DFT results

At the HSE06 with r²SCAN's spin-orbit shift level, PtSeS on PdS2 shows a calculated E_g(PdS2) of 2.214 eV and a calculated E_g(PtSeS) of 2.111 eV. At the HSE06 with r²SCAN's spin-orbit shift level, MoS2 on ZrS2 shows a calculated E_g(ZrS2) of 1.98 eV and a calculated E_g(MoS2) of 2.07 eV. According to HSE06 with r²SCAN's spin-orbit shift, 1L-PtSeS/1L-Cu2WS4 has a calculated E_g(Cu2WS4) of 2.48 eV and a calculated E_g(PtSeS) of 2.11 eV. According to HSE06 with r²SCAN's spin-orbit shift, 1L-In2Se3-oct/1L-GeH (remark: unreliable, as it has next to no gap) has a calculated E_g(GeH) of 1.95 eV and a calculated E_g(In2Se3-oct) of 1.50 eV. According to HSE06 with r²SCAN's spin-orbit shift, MoSi2N4 on GeS has a calculated E_g(GeS) of 2.38 eV and a calculated E_g(MoSi2N4) of 2.40 eV. According to HSE06 with r²SCAN's spin-orbit shift, PtSeTe on MoSTe has a calculated E_g(MoSTe) of 1.49 eV and a calculated E_g(PtSeTe) of 1.13 eV. At the HSE06 with r²SCAN's spin-orbit shift level, 1L-HfSSe/1L-HfS2 shows a calculated E_g(HfS2) of 2.01 eV and a calculated E_g(HfSSe) of 1.41 eV. According to HSE06 with r²SCAN's spin-orbit shift, WSeS on WS2 has a calculated E_g(WS2) of 2.04 eV and a calculated E_g(WSeS) of 1.90 eV. At the HSE06 with r²SCAN's spin-orbit shift level, MoTeSe on Mo0.25W0.75Te2 shows a calculated E_g(Mo0.25W0.75Te2) of 1.22 eV and a calculated E_g(MoTeSe) of 1.59 eV. At the HSE06 with r²SCAN's spin-orbit shift level, 1L-W0.25Mo0.75Te2/1L-GaS shows a calculated E_g(GaS) of 3.297 eV and a calculated E_g(W0.25Mo0.75Te2) of 1.328 eV. According to HSE06 with r²SCAN's spin-orbit shift, 1L-BiOCl/1L-HfS2 has a calculated E_g(HfS2) of 2.01 eV and a calculated E_g(BiOCl) of 3.51 eV. At the HSE06 with r²SCAN's spin-orbit shift level, 1L-MoS2/1L-W0.75Mo0.25S2 shows a calculated E_g(W0.75Mo0.25S2) of 2.048 eV and a calculated E_g(MoS2) of 2.074 eV. According to HSE06 with r²SCAN's spin-orbit shift, 1L-Sb2Te2Se/1L-In2Se3-tet has a calculated E_g(In2Se3-tet) of 1.50 eV and a calculated E_g(Sb2Te2Se) of 0.762 eV.